Calculated properties

| crystal | theory | remark | result |
|---|---|---|---|
| 4H-SiC channel with an a-TiZnO3 dielectric | r2SCAN with hybrid band edges | a learned potential made the glass; this method failed a lab check: barrier for electrons | electron injection barrier -0.18 eV |
| HfIr3 (110) on La2Zr2O7 (110) | r2SCAN+rVV10 with HSE06 band edges | this method failed a lab check: a barrier's change between two metals on one substrate | Schottky barrier Φn 1.98 eV; Schottky barrier Φp 3.57 eV |
| Pt (001)–BN (0001) (layered boron nitride structure) interface | r2SCAN+rVV10 with HSE06 band edges | - | Schottky barrier Φn 4.03 eV |
| GaN channel with an a-Ba2Sc2O5 dielectric | r2SCAN with hybrid band edges | a learned potential made the glass; this method failed a lab check: barrier for electrons | electron injection barrier 1.321 eV |
| Cu3Au (110) on YNiSb (110) | r2SCAN+rVV10 with HSE06 band edges | this method failed a lab check: a barrier's change between two metals on one substrate | Schottky barrier Φn 0.27 eV; Schottky barrier Φp 0.13 eV |
| NiSi2 on top of AlP (110) | r2SCAN with HSE06 band edges | this method failed a lab check: a barrier's change between two contacts on one III–V crystal; this method failed a lab check: a barrier's change between two nitrides or other such compounds on Si or Ge | Schottky barrier Φn 0.71 eV; Schottky barrier Φp 1.54 eV |
| Rh (111)–LiTaO3 (10−10) (lithium niobate structure) interface | r2SCAN+rVV10 with HSE06 band edges | - | Schottky barrier Φn 1.87 eV |
| Ti3SiC2 on InAlP2(001) | r2SCAN with HSE06 band edges | this method failed a lab check: a barrier's change between two contacts on one III–V crystal; this method failed a lab check: a barrier's change between two nitrides or other such compounds on Si or Ge | Schottky barrier Φn 0.78 eV; Schottky barrier Φp 1.45 eV |